Calculated properties

[r2SCAN] Cr3FePd12 (P4/mmm): unit cell volume (Z = 1) = 234.7 Å³
[LDA] disodium peroxide (NaO) (#64): cell volume (16 atoms) = 194.7 Å³
[r2SCAN] SnSi3 (#122): unit-cell volume = 372.6 Å³, number of formula units Z = 4, volume per atom = 23.29 Å³
[r2SCAN+rVV10] Hg5Te4Se (I-4): unit cell volume = 670.2 Å³, number of formula units Z = 2, volume per atom = 33.51 Å³
[r2SCAN] Ca10Al3Ti4Ta3Si10O50 (#2): cell volume V = 916.8 Å³, number of formula units Z = 1
[r2SCAN+rVV10] Rb2PtTe2 (#71): unit cell volume (Z = 2) = 343.3 Å³
[PBEsol+D3(BJ)] Li2CaTiO4 (#121): volume of the conventional unit cell (Z = 2) = 168.5 Å³
[PBEsol] SrAl2HfO6 (#155): cell volume V (hexagonal axes) = 306.4 Å³, number of atoms in the cell = 30
[r2SCAN] ThRu3 (#51): unit cell volume (Z = 4) = 288.6 Å³, volume per atom = 18.04 Å³
[rVV10] CrB-type yttrium monosilicide: conventional cell volume = 175.1 Å³, number of atoms in the cell = 8, volume per atom = 21.89 Å³
[PBEsol] Ta2MoB6 (#166): cell volume V (hexagonal axes, Z = 3) = 240.5 Å³
[PET-MAD-S 1.6 (machine-learned potential)] B5N4As (#44): unit-cell volume = 142.8 Å³, number of atoms in the cell = 20, volume per atom = 7.138 Å³